Ni2SnBi (Pmmn) / DFT (r2SCAN) / resistivity–mean free path product along the worst axis 16.6 ×10⁻¹⁶ Ω m²
stannite CuZn2GaSe4 (I-42m) / strained cells' stresses (r2SCAN) / longitudinal elastic constant supplied to AMSET 110 GPa
scheelite-type CsReO4 / PBE0, of the electrons alone, at long wavelengths / birefringence 0.004 / RI 1.552
SiAlCaOx glass (Si:Al:Ca = 57:36:7) / DFT (r2SCAN) (remark: a learned potential made the glass) / ε_s 5.605
Cu2MoSe4 (P-42m), Mn substituting for Cu (MnCu), Δμ at the growth limit of lowest defect ΔH_f / r2SCAN+rVV10 with HSE06 band edges / formation energy (charge -1, Fermi level at VBM) 2.22 eV
IrCu3Al6, (11-20) thin film, ca. 8 Å thick, outermost aluminum exchanged for gallium / DFT-LDA / average DOS within approximately ±0.2 eV of the Fermi level 0.268 states/eV per atom
BiSb3S2Te4 (Pm) / HSEsol / calculated energy gap 0.52 eV
Cu2HfTe3 (C2/m), Mg substituting for Cu (MgCu), Wyckoff position 4i (0.05, 0, 0.15), at the chemical potential limit that most favours the defect / r2SCAN with HSE06 band edges / ΔH_f (E_F = E_VBM + E_g/2) 1.10 eV
Zr2CoPt (Amm2) / DFT (r2SCAN) / d(log moment)/d(log volume) 3.11 / hydrostatic bulk modulus 151 GPa
Mg3N2 (P63/mmc), (0001) plane strained biaxially by +2% / DFT (r2SCAN) (remark: without LO-TO splitting) / highest optical phonon frequency at Γ 715 1/cm
RbMoO3(IO3) (Pna21), Rb self-interstitial (Rb(i)) / r2SCAN with HSE06 band edges (remark: further charges may be stable) / ZPL (h⁺ capture at q = 0) 2.88 eV / structural relaxation energy after a defect of charge 0 captures a hole 0.77 eV / avg. phonon energy (h⁺ capture at q = 0) 78 meV / classical barrier for nonradiative hole capture in charge state 0 1.43 eV / E_em (radiative h⁺ capture, initial charge 0) 2.10 eV / emission linewidth at 300 K for hole capture by the 0 charge state 0.61 eV
Ca4SiN4 (P21/c), at 600 K / DFT (r2SCAN) / grain-interior phonon thermal conductivity parallel to a at 100 nm grain size 2.1 W m⁻¹ K⁻¹ / lattice contribution to the thermal conductivity along b within one grain of size 100 nm 1.7 W m⁻¹ K⁻¹ / c-axis lattice thermal conductivity of a single 100 nm grain 1.6 W m⁻¹ K⁻¹
Nb3TeI7 (P63mc) / r2SCAN+rVV10 / number of 4d electrons per niobium atom in filled states 4.2 / centre of gravity of the occupied Nb 4d states with respect to the top of the valence band -2.01 eV / number of 5s electrons per tellurium atom in filled states 1.8 / centre of gravity of the occupied Te 5s states with respect to the top of the valence band -10.78 eV / number of 5p electrons per tellurium atom in filled states 4.1 / centre of gravity of the occupied Te 5p states with respect to the top of the valence band -2.37 eV
C10H6Cl2O2 (P212121) / r2SCAN+rVV10 / calculated minimum direct energy gap 2.77 eV
Li2CuSbS4 (Pc), (001) plane strained biaxially by +2% / DFT (PBEsol) / median of the energy distribution of optical transitions 3.979 eV / strain-induced change in total energy 3.191 meV per atom / average of the two in-plane principal stresses (tension taken as positive) 1.324 GPa
Sb3AsS6 (Pmc21) / r2SCAN+rVV10 / m_e*[100] 0.20 mₑ / m_e*[010] 0.94 mₑ / electron mass parallel to the c-axis 2.0 mₑ
InSn4Sb7 (P3m1) / r2SCAN+rVV10 / ratio of the second-largest to the largest principal plasma energy 1 / fraction of incident solar radiation absorbed by a flat surface 53 % / daylight transmittance at a film thickness of 10 nm 21 % / LSPR quality factor −ε′/ε″ (λ = 633 nm) 0.00 / power reflection coefficient at 633 nm 47 % / difference in %R between polarizations (λ = 633 nm) 5 points
SiP2O7 (P21/c) / DFT (r2SCAN) / mean vibrational wavenumber of the Si sublattice 487 1/cm / mean vibrational wavenumber of the P sublattice 668 1/cm / mean vibrational wavenumber of the O sublattice 579 1/cm
Sc4SnPTe2 (P2/m) / DFT (r2SCAN) / ρ 5.088 g/cm3 / average distance from each atom to its closest neighbor 2.795 Å / cell length a 7.051 Å / lattice parameter b 4.031 Å / c 7.102 Å / lattice parameter β (conventional cell) 109.1 °
La5Rh3Se2 (Cmmm) / DFT (r2SCAN) / heat of formation -1.26 eV/atom
Ta3NbW2Ru2 (Pmm2) / vdW-DF-cx / average DOS within approximately ±0.2 eV of the Fermi level 0.453 states/eV per atom
Cd4Te3Se (P-43m), Se 3d5/2 / hybrid DFT (HSE06) / electron binding energy with the valence band edge E_v taken as zero 52.60 eV
WNi6Al (P4/mmm) / DFT (r2SCAN) / EFG tensor eigenvalue V_zz for W 5.60 ×10²¹ V/m² / asymmetry parameter of the electric field gradient at W 0.00 / EFG tensor eigenvalue V_zz for Al 0.06 ×10²¹ V/m² / asymmetry parameter of the electric field gradient at Al 0.00 / size of the Al NMR quadrupolar coupling C_Q 0.202 MHz / highest Al NQR frequency 0.060 MHz
GeAs2Se4 (R-3m), Ag on Ge's site / the study of a defect (r2SCAN+rVV10, against HSE06's band edges) / mid-gap defect formation energy in the most favourable chemical-potential limit -0.59 eV / mid-gap defect formation energy minimised over sites and allowed chemical potentials -0.59 eV